First-principles data

According to rev-vdW-DF2, ordered In₀.₅Ga₀.₅Te₀.₅S₀.₅ in R3m, rhombohedral (Cm ordered phase, 100% dissimilar pairs) has an enthalpy of formation of -0.44 eV/atom. At the r2SCAN+rVV10 level, Ti₂VTeSe₄ in P1̄, triclinic shows a mass density of 5.61 g cm⁻³, an energy above the convex hull of competing phases of 13 meV atom⁻¹, an E_coh of 4.67 eV/atom and a N(EF) of 0.08 per eV per atom.